Calculated properties

Sr2Ni2In (C2/c) was studied in r2SCAN, where its plasma frequency equals 2.22 eV, its root mean square (RMS) electron velocity on the Fermi surface equals 2.80 ×10⁵ m/s, its electrical resistivity times electron MFP equals 31.9 ×10⁻¹⁶ Ω m², its minimum plasma energy ħω_p equals 1.88 eV, its max. plasma freq. equals 2.65 eV and its electrical resistivity times electron mean free path (ρ·λ) for transport along the best axis equals 24.0 ×10⁻¹⁶ Ω m².
Within r2SCAN, Hf5P6 (C2/m) is found to have a mean Bader charge on hafnium atoms of 1.88 e and a mean Bader charge on phosphorus atoms of -1.57 e.
Within r2SCAN, CeRuB2 (Pnma, No. 62) is found to have a ρλ along the worst axis of 143 ×10⁻¹⁶ Ω m².
Within r²SCAN+rVV10, NbAsO3 (P-1, No. 2) is found to have an E_form of -2.22 eV atom⁻¹.
Within r2SCAN, SrPd2Sb (Pnma, No. 62) is found to have an E_form of -0.84 eV atom⁻¹.
Within r²SCAN+rVV10, FrGaP (Immm) is found to have an optical absorption per unit volume of a small spherical particle in water between 400 and 700 nm of 6.0 μm²/μm³ and an optical absorption per unit volume of a small spherical particle in water between 700 and 1350 nm of 3.3 μm²/μm³.
Zr2GaC (P6_3/mmc, No. 194) was studied in r2SCAN, where its net magnetization equals 0.00 μ_B/atom.
A sheet of Ta3Te2 (I4/mmm) (1 layer) was studied in HSE06+D3(BJ) (remark: doubtful), where its work function φ equals 3.71 eV.